Computed values

TiPtAl5 (P4/mmm) / SCAN / volume of the conventional unit cell 112.9 Å³ / number of atoms in the cell 7
rubidium hexachlorotellurate(IV) (Rb<sub>2</sub>TeCl<sub>6</sub>) (No. 87) / DFT (PBEsol) / cell volume V 533.5 Å³ / number of formula units Z 2
Zn<sub>17</sub>Tm<sub>2</sub> (No. 194) / DFT (r2SCAN) / unit-cell volume (Z = 2) 578.7 Å³
tetrachlorotitanium (TiCl<sub>4</sub>) (No. 13) / PET-MAD-S 1.6+D3(BJ) (machine-learned potential) / volume of the conventional unit cell (10 atoms) 248.0 Å³
CoZrN<sub>2</sub> (No. 166) / DFT (PBEsol) (remark: not the ground state) / unit-cell volume (hexagonal axes, Z = 3) 116.9 Å³
CdSr<sub>4</sub>S<sub>5</sub> (No. 139) / DFT (r2SCAN) / volume of the conventional unit cell 526.0 Å³ / number of atoms in the cell 20 / volume per atom 26.30 Å³
Cu<sub>2</sub>NiCo<sub>2</sub> (No. 160) / DFT (PBEsol) / unit-cell volume (hexagonal axes, 15 atoms) 160.9 Å³
NiGeTeO<sub>6</sub> (No. 149) / hybrid DFT (HSE06) / cell volume 95.22 Å³ / number of formula units Z 1
Ru<sub>6</sub>MoTi (No. 123) / PET-OMat-S (machine-learned potential) / unit cell volume (Z = 1) 114.3 Å³
AlRu<sub>2</sub>P (No. 4) / DFT (r2SCAN) / volume of the conventional unit cell 107.5 Å³ / number of atoms in the cell 8
Cs2CuAgCrTe4 (Cm) / hybrid DFT (HSE06) / cell volume V (18 atoms) 572.0 Å³
InAsS<sub>2</sub> (No. 12) / DFT (PBEsol) / unit cell volume 396.2 Å³ / number of formula units Z 4
Cu<sub>6</sub>Se<sub>3</sub>SCl<sub>4</sub> (No. 146) / DFT (r2SCAN) / volume of the unit cell (hexagonal axes) 909.5 Å³ / number of formula units Z 3 / volume per atom 21.65 Å³
InNaPI (No. 160) / DFT (PBEsol) / unit cell volume (hexagonal axes, Z = 3) 323.0 Å³ / volume per atom 26.92 Å³
Ti<sub>2</sub>ZrHfN<sub>4</sub> (No. 8) / DFT (PBEsol) / conventional cell volume 168.6 Å³ / number of atoms in the cell 16
ordered Zr<sub>0.5</sub>Ti<sub>0.5</sub>O<sub>2</sub> (No. 88) / DFT (r2SCAN) / unit cell volume (24 atoms) 258.1 Å³